DFT results

Rh4LaO8 in C2/m by r²SCAN -> volume 14.1 Å³ per atom
PdNi6In3Sn2 in P-3m1 by rMS-RPBEl -> density of states within about 0.4 eV of the Fermi level 0.522 states/eV per atom